DFT results

We ran r2SCAN+rVV10 on perovskite SrBiO3 (011) deposited on 6H SiC (0001)B and found that its separation work is 3.58 J/m2 and its shortest film–substrate distance is 1.54 Å.